First-principles data

formula  symmetry  theory  result
GeNa4O4  P-42_1c  r2SCAN  volume of the unit cell 229.9 Å³; number of atoms in the cell 18
B2 AlRu  -  PBEsol  volume of the unit cell (Z = 1) 26.38 Å³; volume per atom 13.19 Å³